Computed values

MgNb2O6 (Pbcn), Cl on O's site, site 8d at 0.08 0.12 0.59 by r²SCAN with HSE06 band edges (remark: further charges may be stable) → number of unpaired electrons in the +1 charge state 0.00, number of unpaired electrons in the 0 charge state 1, number of unpaired electrons in the -1 charge state 0.00
M-type O₄TaTb, Ti_Ta defect by r²SCAN with HSE06 band edges (remark: further charges may be stable) → number of unpaired electrons in the +2 charge state 1, number of unpaired electrons in the 0 charge state 1, number of unpaired electrons in the -1 charge state 0.00, number of unpaired electrons in the -2 charge state 1